With BEEF-vdW, we obtain for Mn₂RhVSe₈ (space group P1̄, No. 2) (remark: another spin order may be lower) a total magnetic moment of 6.42 μB/formula unit.